Simulation summary

| formula | symmetry | method | remark | B/G | longitudinal sound velocity [km/s] | transverse elastic wave velocity v_t [km/s] | mean sound velocity v_m [km/s] | Debye temperature θ_D [K] | κ_min [W/mK] |
|---|---|---|---|---|---|---|---|---|---|
| Co2Ni6Rh | C2/m | r2SCAN | metallic, and in good metals electrons carry most of the heat | 2.33 | 6.02 | 3.15 | 3.52 | 471 | 1.4 |